LaLuY2O6 [Pm] by r²SCAN → unit-cell volume 140.5 Å³, number of formula units Z 1
Cd2ZnTe3 [I-4m2] by r²SCAN → unit-cell volume (12 atoms) 395.8 Å³
HfZr [P-6m2] by LDA → unit-cell volume 42.43 Å³, number of formula units Z 1
Cu2PSe4F [C2/m] by r2SCAN+rVV10 → unit-cell volume 3432 Å³, number of atoms in the cell 160, volume per atom 21.45 Å³
Mg2CdBe2Te5 [P21] by r2SCAN+rVV10 → unit-cell volume 574.0 Å³, number of formula units Z 2
Hf3VO8 [C2/m] by SevenNet-l3i5 (machine-learned potential) → unit-cell volume 290.7 Å³, number of formula units Z 2
YNi3Au2 [P6/mmm] by LDA → unit-cell volume (Z = 1) 91.53 Å³
La2Pt3AuGe4 [P-4m2] by r²SCAN → unit-cell volume (10 atoms) 197.9 Å³
wurtzite ZnSe by r2SCAN+rVV10 → unit-cell volume (4 atoms) 90.04 Å³
Zn2Hg2STe3 [P3m1] by HSE → unit-cell volume 237.5 Å³, number of formula units Z 1
Fr2MgZnI6 [P-3m1] by r2SCAN+SOC → unit-cell volume 419.6 Å³, number of formula units Z 1, volume per atom 41.96 Å³
rock-salt SnAs [Fm-3m] by r²SCAN → unit-cell volume (Z = 4) 190.5 Å³
epsilon-TiO by r²SCAN → unit-cell volume 61.56 Å³, number of formula units Z 3, volume per atom 10.26 Å³
Hg2ZnSb2 [P3m1] by r²SCAN → unit-cell volume 130.7 Å³, number of formula units Z 1, volume per atom 26.14 Å³
GaNb3N6 [P-3m1] by r²SCAN → unit-cell volume 121.3 Å³, number of atoms in the cell 10
Nb3Cu [Pm-3n] by PET-MAD-S 1.6 (machine-learned potential) → unit-cell volume 133.1 Å³, number of formula units Z 2, volume per atom 16.64 Å³
NdRh2Si2 [I4/mmm] by MACE-MPA-0 (machine-learned potential) → unit-cell volume 172.8 Å³, number of atoms in the cell 10
BaTeS2 [P-42_1m] by r²SCAN → unit-cell volume 220.7 Å³, number of atoms in the cell 8, volume per atom 27.58 Å³
Y3AsS2 [P-3m1] by BEEF-vdW → unit-cell volume (6 atoms) 134.8 Å³
MnAl2O4 spinel [Fd-3m] by r2SCAN+rVV10 → unit-cell volume (56 atoms) 547.1 Å³, volume per atom 9.770 Å³
Ge-I by PET-OMAD-S (machine-learned potential) → unit-cell volume 182.5 Å³, number of atoms in the cell 8
HfZr3Nb [P-1] by r²SCAN → unit-cell volume 220.1 Å³, number of formula units Z 2
CsNa2P [Fm-3m] by GGA-PBEsol → unit-cell volume (Z = 4) 424.7 Å³, volume per atom 26.54 Å³
Y2Pt2In [Immm] by BEEF-vdW → unit-cell volume 225.5 Å³, number of formula units Z 2
CaAlC3 [P6/mmm] by r2SCAN+rVV10 → unit-cell volume (10 atoms) 142.3 Å³
WSe3 [P4/nmm] by PET-OMAD-S (machine-learned potential) (remark: doubtful: it relaxed to a cell whose proportions differ from the given one's by over 8%) → unit-cell volume (Z = 2) 258.9 Å³
GeSb3 [R-3m] by PET-MAD-S 1.6 (machine-learned potential) → unit-cell volume (hexagonal axes) 712.7 Å³, number of atoms in the cell 24, volume per atom 29.69 Å³
L21 ZrCu2Al by r²SCAN → unit-cell volume 238.7 Å³, number of formula units Z 4
Ba2FeTaO6 [Fm-3m] by GGA-PBEsol → unit-cell volume (Z = 4) 531.8 Å³
Ni4CuGa3 [P4/mmm] by r²SCAN → unit-cell volume (Z = 1) 93.12 Å³, volume per atom 11.64 Å³
ZrSi [Cmmm] by r2SCAN+rVV10 → unit-cell volume (4 atoms) 72.59 Å³
NbFeSi [Pnma] by r²SCAN → unit-cell volume 166.4 Å³, number of atoms in the cell 12